BEEF-vdW run on Ba2Cu3 (R-3m) finished: unit-cell volume (hexagonal axes) = 456.6 Å³, number of formula units Z = 3
AM05 run on Ti2PdNi3Al2 (P-4m2) finished: unit-cell volume = 103.9 Å³, number of atoms in the cell = 8